crystal	symmetry	case	method	remark	result
beta-CdP2	P4_32_12	substitutional silicon impurity at the phosphorus site (Si_P), Wyckoff 8b, (x, y, z) = (0.19, 0.71, 0.43)	r2SCAN with HSE06 band edges	-	spectral width of the emission at room temperature (e⁻ capture, initial q = 0) 0.23 eV
monoclinic Y2ZnO4	C2/m	substitutional chlorine impurity at the oxygen site (Cl_O), lattice site 4i, frac. coords [0.3, 0, 0.93]	r2SCAN with HSE06 band edges	-	PL FWHM (300 K, hole capture, initial charge -1) 0.60 eV
monoclinic Ga7BN8	Cm	gallium vacancy (V_Ga), Wyckoff 4b, (x, y, z) = (0.34, 0.24, 0.17)	r2SCAN with HSE06 band edges	further charges may be stable	spectral width of the emission at room temperature (e⁻ capture, initial q = +1) 0.86 eV
HfTiO4	P-1	O vacancy, site 2i at 0.29 0.04 0.38	DD-RSH-CAM	further charges may be stable	PL FWHM (300 K, hole capture, initial charge +1) 0.77 eV
monoclinic Na3BP2	P2_1/c	substitutional carbon impurity at the phosphorus site (C_P), Wyckoff 4e, x = 0.45, y = 0.06, z = 0.73	r2SCAN with HSE06 band edges	further charges may be stable	spectral width of the emission at room temperature (e⁻ capture, initial q = 0) 0.41 eV
NaCl-type SrS	-	substitutional phosphorus impurity at the sulfur site (P_S)	r2SCAN+rVV10 with HSE06 band edges	-	spectral width of the emission at room temperature (e⁻ capture, initial q = 0) 0.39 eV
10H-SiC	P3m1	substitutional vanadium impurity at the silicon site, 1c site (2/3, 1/3, 0.7)	r2SCAN with HSE06 band edges	-	PL FWHM (300 K, hole capture, initial charge 0) 0.40 eV
wurtzite GaN	P63mc	Ru on Ga's site	r2SCAN with HSE06 band edges	further charges may be stable	PL FWHM (300 K, hole capture, initial charge 0) 0.50 eV